| formula | space group | method | result |
|---|---|---|---|
| sodalite-type Li4Be3(PO4)3Cl | - | DFT (r2SCAN) | rms displacement along one axis at 0 K (Li) 0.085 Å; rms displacement along one axis at 0 K (Be) 0.058 Å; rms displacement along one axis at 0 K (P) 0.039 Å; rms displacement along one axis at 0 K (O) 0.055 Å; rms displacement along one axis at 0 K (Cl) 0.062 Å |
| tetragonal PbTiO3 | P4mm | DFT (r2SCAN) | rms displacement along one axis at 0 K (Pb) 0.034 Å; rms displacement along one axis at 0 K (Ti) 0.039 Å; rms displacement along one axis at 0 K (O) 0.060 Å |
| Lu2MgS4 | Fd-3m | DFT (r2SCAN) | rms displacement along one axis at 0 K (Lu) 0.035 Å; rms displacement along one axis at 0 K (Mg) 0.058 Å; rms displacement along one axis at 0 K (S) 0.051 Å |
| tetragonal lanthanum molybdenum oxide La2Mo2O7 | #88 | r2SCAN+U | rms displacement along one axis at 0 K (La) 0.035 Å; rms displacement along one axis at 0 K (Mo) 0.031 Å; rms displacement along one axis at 0 K (O) 0.056 Å |